CaAl2Se4 (011) (Cccm, no. 66); the study of adsorption in HSE06+D4 (starting from r2SCAN's structures); O adsorption energy (HSE06+D4): 1.38 eV; S adsorption energy (HSE06+D4): 0.26 eV; HSE06-D4 adsorption energy of O relative to that of S: 1.12 eV